r2SCAN run on TaNi7As2 (space group I4/mmm) finished: average Bader charge of Ta = 1.36 e, average Bader charge of Ni = -0.11 e, average Bader charge of As = -0.30 e
r2SCAN + spin-orbit coupling run on Sn2CaBa3O6 (space group P-3m1), conduction electrons finished: thermopower at 900 K for a doping level of 1e+18 cm⁻³ = -716 μV/K, thermopower at 900 K for a doping level of 1e+19 cm⁻³ = -518 μV/K, thermopower at 900 K for a doping level of 1e+20 cm⁻³ = -325 μV/K, thermopower at 900 K for a doping level of 1e+21 cm⁻³ = -158 μV/K
r2SCAN run on GaZn2Mg6 (space group Immm) finished: imaginary part of the interband dielectric function at 3 eV = 5.9, imaginary part of the interband dielectric function at 5 eV = 1.3
r2SCAN+U and HSE06 run on NbNiO4 (space group I41md) finished: highest infrared-active longitudinal optical mode frequency = 793 cm-1
r2SCAN run on Sr2Ni3PdSb4 (space group P-4m2) finished: Ni–Sb nearest-neighbor distance = 2.55 Å, Pd–Sb nearest-neighbor distance = 2.66 Å, Sr–Ni nearest-neighbor distance = 3.39 Å
r2SCAN run on Mn2YGeSi (space group I4mm) finished: fractional change in magnetic moment per fractional change in volume = 0.82, bulk modulus (K) = 90.2 GPa
r2SCAN run on HfAl3 on an InGaP2(110) substrate finished: interface energy = 1.04 J/m2
r2SCAN+rVV10 with HSE06 band edges run on Ca8AsP3I4 (space group R-3m), praseodymium on the calcium site (PrCa), site 6c at 0 0 0.27, in the growth that favours it most (remark: further charges may be stable) finished: formation energy in the +1 charge state with the Fermi level at the valence band maximum = -1.45 eV, formation energy in the -2 charge state with the Fermi level at the valence band maximum = 6.06 eV
LAK run on CdK4As2 (space group R-3m) finished: calculated energy gap = 1.01 eV
vdW-DF2 run on SnZn3Co2MgSi (space group P3m1), 1 + 1 superlattice (remark: doubtful: it includes the strain energy of another functional's geometry) finished: ΔE_f = 0.05 eV atom⁻¹
r2SCAN+rVV10 run on CeSe2S (space group P21/m), at 600 K finished: median heat-carrier MFP = 7.2 nm, median group velocity v_g of the heat carriers = 1.6 km s⁻¹, median phonon lifetime (heat-carrying modes) = 4.4 ps
r2SCAN with HSE06 band edges run on GeIrSe (space group P21), oxygen on the selenium site (OSe), site 2a at 0.34 0.26 0.94, in the growth that favours it most finished: formation energy in the 0 charge state with the Fermi level at the valence band maximum = 1.94 eV, formation energy in the -1 charge state with the Fermi level at the valence band maximum = 3.12 eV, formation energy in the -2 charge state with the Fermi level at the valence band maximum = 4.32 eV
r2SCAN run on YGe3 (space group Cmcm), (131) surface (remark: on (131), next to Ge and Y) finished: activation barrier E_a for H2(ads) dissociation calculated with the r2SCAN functional = 0.64 eV, r2SCAN activation energy for H2 dissociation from the gas phase = 0.425 eV, adsorption energy ΔE_ads of H2 dissociated into neighboring fragments, calculated with r2SCAN = 0.02 eV, r²SCAN transition state energy for dissociative chemisorption of H2 = 0.43 eV
r2SCAN run on Zn3Hg2Se3Te2(010) (space group Cm), 4.2 Å film finished: calculated energy gap = 2.08 eV
r2SCAN run on antiperovskite InSm3N (remark: without LO-TO splitting) finished: ω_max(Γ) = 375 cm-1
r2SCAN+rVV10 run on ThNAt (space group P4/nmm), two-dimensional (2D) nanosheet, 3 layers finished: directionally averaged hole effective mass (harmonic mean) = 0.364 m_e
r2SCAN+rVV10 with HSE06 band edges run on Zn2TeSe (space group Cm), Zn vacancy, site 2a at 0 0 0, in the growth that favours it most (remark: further charges may be stable) finished: ΔH_f (E_F = E_VBM + E_g/2) = 0.74 eV
GW (G0W0@r2SCAN) run on SnMnF6 (space group R-3) finished: calculated direct band gap = 5.61 eV, calculated band gap in the presence of spin-orbit coupling = 5.62 eV, quasiparticle weight at the valence band maximum = 0.75, quasiparticle residue at the bottom of the conduction band = 0.85
r2SCAN run on VAlO4 (space group Cmcm), at 300 K finished: force from third-order IFCs as % of that from second-order IFCs at classical thermal displacements = 13, percent 4-phonon contribution to τ⁻¹ of heat-carrying phonons = 3, Wigner coherence term as a percentage of total κ_L = 2
r2SCAN run on Nb7Ru (space group I4/mmm), neutral Nb vacancy (site 3 of 3), 32-atom cell finished: DOS within ~0.4 eV of E_F = 0.928 states/eV per atom
r2SCAN+rVV10 run on Bi2AgTe4 (space group Pm) finished: mean atomic volume = 31.7 Å3/atom
r2SCAN+rVV10 shifted to the HSE06 gap run on C23H32O6 (space group P1) finished: refractive index n (λ → ∞) = 1.66, electronic dielectric constant = 2.75, refractive index at 589 nm = 1.68, long-wavelength birefringence = 0.195, birefringence value (Δn) at λ = 589 nm = 0.221, Abbe no. = 40
r2SCAN run on In2Cu2Sr (space group C2/m) finished: main component V_zz of the EFG tensor at Sr = -5.15 ×10²¹ V/m², asymmetry parameter of the electric field gradient at Sr = 0.89, magnitude of C_Q(Sr) = 38.0 MHz, highest-frequency Sr NQR line = 5.91 MHz, main component V_zz of the EFG tensor at Cu = 5.01 ×10²¹ V/m², asymmetry parameter of the electric field gradient at Cu = 0.17
r2SCAN run on Hf2Ga3 on a CdSe(000-1) substrate finished: interface energy = 0.38 J/m2
r2SCAN run on PtMnTi2 (space group P4/mmm) finished: magnetic moment at the Ti site = -0.83 μB, magnetic moment at the Mn site = 2.98 μB, magnetic moment at the Pt site = 0.07 μB
r2SCAN run on LaH2 on a ZnO(10-10) substrate finished: interface energy = -2.49 J/m2
r2SCAN + spin-orbit coupling run on C4H10N4Na2O7 (space group P-1) finished: valence-band spin splitting = 0.00 meV, spin-splitting parameter α of the valence band = 0.00 eV Å, conduction-band spin splitting = 0.00 meV, k-linear conduction-band spin-splitting coefficient = 0.00 eV Å
WC run on Rh4ZrHf (space group F-43m) finished: mean atomic volume = 16.2 Å3/atom
r2SCAN+U run on NaV6O11 (space group Cmc21) finished: electron DOS effective mass = 8.2 m_e, effective density of states for electrons at T = 300 K = 5.9e+20 per cm³, energy offset of the next same-spin conduction band = 0.00 eV, separation between the spin-up and spin-down conduction band minima = 0.75 eV, effective mass (holes) = 5.8 m_e, density of states effective mass of holes = 4.6 m_e
HSE06 + spin-orbit coupling run on K3SiTe3 (space group C2/m), valence-band holes finished: thermopower at 900 K for a doping level of 1e+18 cm⁻³ = 672 μV/K, thermopower at 900 K for a doping level of 1e+19 cm⁻³ = 474 μV/K, thermopower at 900 K for a doping level of 1e+20 cm⁻³ = 280 μV/K, thermopower at 900 K for a doping level of 1e+21 cm⁻³ = 108 μV/K
r2SCAN run on Cr2NiAg2S6 (space group C2/m) finished: number of electrons in occupied 3p states per S atom = 4.6, occupied S 3p band center relative to the valence band maximum = -3.28 eV
r2SCAN+rVV10 run on ZrPb3Na2Te6 (space group C2/m) finished: magnitude of C_Q(Zr) = 13.6 MHz, highest-frequency Zr NQR line = 4.06 MHz